DFT results

| compound | symmetry | case | functional | remark | E_surf [J/m2] |
|---|---|---|---|---|---|
| hexagonal Zr₃Nb₂Ga₃B(0001) slab | #193 | - | r2SCAN | - | 2.15 |
| orthorhombic RuWO₅(110) slab | #38 | 5.4 Å slab | HSE06 | doubtful: it includes the strain energy of another functional's geometry | 0.34 |
| tetragonal Mo₅Ge₃(112) slab | #140 | - | PBEsol | - | 2.02 |
| MgGa2Al2O7 | P21/m | (001) surface | r2SCAN | - | 1.27 |
| orthorhombic SiAsSe(001) slab | #52 | - | r²SCAN+rVV10 | - | 0.15 |
| V4O9 | Pnma | (100) surface | r2SCAN | - | 0.37 |
| rhombohedral Ti₄Rh₃(11-20) slab | #148 | - | r2SCAN | - | 1.93 |
| orthorhombic CsHg₃Bi(010) slab | #63 | - | r²SCAN+rVV10 | - | 0.40 |
| orthorhombic Ni₃V₂O₈(131) slab | #64 | - | r2SCAN | - | 1.11 |
| orthorhombic ScRhB₂(111) slab | #62 | - | r2SCAN | - | 2.35 |
| trigonal Ba₂₄Zr₅RuO₃₆(10-10) slab | #147 | - | r2SCAN | - | 0.77 |
| orthorhombic Pt₅Al₃(041) slab | #55 | top layer Pt₂Al, then PtAl | r2SCAN | - | 1.52 |
| CaAuAl | P4/nmm | (100) surface, 6.4 Å film | r2SCAN | - | 1.03 |
| rhombohedral ordered Ga₀.₂₅Al₀.₇₅P₀.₂₅Sb₀.₇₅(11-20) slab | #160 | 10.6 Å slab | r²SCAN+rVV10 | - | 0.68 |
| Zn₂SiO₄-I(3-1-21) slab | - | - | PBEsol | - | 1.11 |
| orthorhombic Zr₃GaO(131) slab | #63 | - | r2SCAN | - | 1.78 |